Calculated properties

## antifluorite K<sub>2</sub>Te, +2% biaxial strain in the (001) plane, other dimensions held
hybrid DFT (HSE06) results
calculated bandgap: 2.8 eV